Simulation summary

- ordered Hf₀.₅Zr₀.₅O₂ in I4₁md: GW (G₀W₀@r2SCAN) computed Eg 6.0 eV